With r2SCAN, we obtain for Zr3Pt3ZnAl2 in Amm2 a rigidity modulus of 54.3 GPa, a Young's modulus (Y) of 147 GPa, a Poisson ratio (ν) of 0.35, a D_calc of 10.2 g cm⁻³, a bulk modulus B of 164 GPa and an elastic anisotropy index Aᵁ of 2.8.
With r2SCAN, we obtain for monoclinic BeSe2Zn in No. 8 a dE_g/dP of 64.5 meV/GPa, a calculated derivative of the band gap with respect to ln V of -4.59 eV, a calculated volume deformation potential of the minimum direct band gap of -4.59 eV and a bulk modulus B of 71.2 GPa.
Calculations on tetragonal B2CErRh2 in No. 139 with r2SCAN yield a lightness in the CIE L*a*b* color space of 76, a redness (a*) of 0.00, a yellowness (b*) of -1 and a CIE 1976 a,b chroma of 1.
Calculations on Li8SnO6 in R-3 with r2SCAN yield an EFG V_zz (Sn) of -1.50 ×10²¹ V/m², a Sn quadrupolar asymmetry parameter η_Q of 0.00, an EFG V_zz (O) of 5.15 ×10²¹ V/m², an O quadrupolar asymmetry parameter η_Q of 0.21, an O NQCC (absolute value) of 3.19 MHz and a highest-frequency O NQR line of 0.949 MHz.
With r²SCAN+rVV10 shifted to the HSE06 gap, we obtain for orthorhombic InP9Sr11 in No. 45 a calculated absorption onset energy minus bandgap of 0.11 eV, a direct absorption onset at α = 10 μm⁻¹ of 2.34 eV, a direct-transition absorption coefficient α(589 nm) of 0.50 per μm and a photovoltaic efficiency limit of a 0.5 μm film from direct optical transitions of 19.2 %.
Calculations on tetragonal CuNiRh2 in No. 99 with r2SCAN yield an EFG V_zz (Ni) of -1.46 ×10²¹ V/m², a Ni quadrupolar asymmetry parameter η_Q of 0.00, a Ni NQCC (absolute value) of 5.71 MHz, a highest-frequency Ni NQR line of 2.85 MHz, an EFG V_zz (Cu) of 0.58 ×10²¹ V/m² and a Cu quadrupolar asymmetry parameter η_Q of 0.00.
Calculations on BaPd2InSi in P4/nmm with r2SCAN yield an In 5p electron count per atom (filled states) of 2.1, a centre of gravity of the occupied In 5p states with respect to the Fermi energy of -2.86 eV, a Si 3p electron count per atom (filled states) of 3.0 and a centre of gravity of the occupied Si 3p states with respect to the Fermi energy of -3.07 eV.
With r²SCAN+U, we obtain for Li2Cu3(SeO3)2(SeO4)2 in C2/c a hull distance of 0.0 meV per atom and a D_calc of 4.20 g cm⁻³.